| Crystal | Space group | Functional | Result |
|---|---|---|---|
| Ca2Ni3Ga | P63/mmc | r2SCAN | elastic constant (C11) 152 GPa; elastic constant (C12) 52.4 GPa; elastic constant (C13) 61.2 GPa; elastic constant (C33) 153 GPa; elastic constant (C44) 27.2 GPa |
| Sr2Pt3AuZn4 | P-4m2 | r2SCAN | elastic constant (C11) 127 GPa; elastic constant (C12) 51.0 GPa; elastic constant (C13) 92.7 GPa; elastic constant (C33) 125 GPa; elastic constant (C44) 26.1 GPa; elastic constant (C66) 5.3 GPa |
| La4PtTe2Se | P2/m | r2SCAN+rVV10 | elastic constant (C11) 94.8 GPa; elastic constant (C12) 39.8 GPa; elastic constant (C13) 44.5 GPa; elastic constant (C22) 106 GPa; elastic constant (C23) 51.2 GPa; elastic constant (C33) 91.0 GPa |
| scheelite-type HfSiO4 | I41/a | r2SCAN | elastic constant (C11) 474 GPa; elastic constant (C12) 200 GPa; elastic constant (C13) 160 GPa; elastic constant (C33) 356 GPa; elastic constant (C44) 105 GPa; elastic constant (C66) 158 GPa |
| La4Pt3Te | P63/mmc | r2SCAN | elastic constant (C11) 105 GPa; elastic constant (C12) 50.1 GPa; elastic constant (C13) 54.8 GPa; elastic constant (C33) 108 GPa; elastic constant (C44) 33.5 GPa |
| C14H12F12I2N2 | P-1 | r2SCAN+rVV10 | elastic constant (C44) 14.3 GPa; elastic constant (C55) 9.3 GPa; elastic constant (C66) 4.8 GPa; elastic constant (C14) 7.9 GPa; elastic constant (C15) 2.7 GPa; elastic constant (C16) 2.2 GPa |
| SrMgPtGa2 | Imm2 | r2SCAN | elastic constant (C44) 35.2 GPa; elastic constant (C55) 30.3 GPa; elastic constant (C66) 26.0 GPa |
| SrLaMnO4 | Cmcm | r2SCAN+U | elastic constant (C11) 230 GPa; elastic constant (C12) 120 GPa; elastic constant (C13) 78.6 GPa; elastic constant (C22) 202 GPa; elastic constant (C23) 126 GPa; elastic constant (C33) 230 GPa |
| TmAu | Cmcm | r2SCAN | elastic constant (C44) 32.7 GPa; elastic constant (C55) 51.3 GPa; elastic constant (C66) 0.8 GPa |
| La2Y3Ni2 | C2/m | r2SCAN | elastic constant (C11) 71.3 GPa; elastic constant (C12) 27.5 GPa; elastic constant (C13) 27.1 GPa; elastic constant (C22) 81.6 GPa; elastic constant (C23) 20.7 GPa; elastic constant (C33) 67.9 GPa |
| NiCu | P4/nmm | r2SCAN | elastic constant (C11) 322 GPa; elastic constant (C12) 87.4 GPa; elastic constant (C13) 159 GPa; elastic constant (C33) 241 GPa; elastic constant (C44) 111 GPa; elastic constant (C66) 47.3 GPa |
| La6Ir3Au | P21/m | r2SCAN | elastic constant (C11) 75.8 GPa; elastic constant (C12) 47.0 GPa; elastic constant (C13) 42.1 GPa; elastic constant (C22) 94.8 GPa; elastic constant (C23) 43.9 GPa; elastic constant (C33) 67.9 GPa |